| Formula | Functional | Remark | Thermal conductivity (Allen-Feldman, 100 K) [W/mK] | Thermal conductivity (Allen-Feldman, 150 K) [W/mK] | Thermal conductivity (Allen-Feldman, 200 K) [W/mK] | Thermal conductivity (Allen-Feldman, 250 K) [W/mK] | Thermal conductivity (Allen-Feldman, 400 K) [W/mK] | Thermal conductivity (Allen-Feldman, 500 K) [W/mK] |
|---|---|---|---|---|---|---|---|---|
| amorphous In₁₅.₇Zn₁₂.₉Sn₁₁.₇O₅₉.₈ | r²SCAN+rVV10 | a learned potential made the glass; this method failed its lab check; its conductivities tend to be low | 0.446 | 0.586 | 0.683 | 0.750 | 0.851 | 0.881 |
| amorphous Bi–Zr–O (18.2 at.% Bi, 18.2 at.% Zr and 63.6 at.% O) | r²SCAN+rVV10 | a learned potential made the glass; the cells have voids; this method failed its lab check; its conductivities tend to be low | 0.328 | 0.457 | 0.552 | 0.617 | 0.716 | 0.745 |
| amorphous GeSbTe (atomic ratio Ge:Sb:Te = 21:13:66) | r²SCAN+rVV10 | a learned potential made the glass; this method failed its lab check; its conductivities tend to be low | 0.132 | 0.136 | 0.138 | 0.139 | 0.140 | 0.140 |
| amorphous Al43Si21Hf18Ta18 oxide | r²SCAN+rVV10 | a learned potential made the glass; this method failed its lab check; its conductivities tend to be low | 0.365 | 0.527 | 0.648 | 0.738 | 0.893 | 0.946 |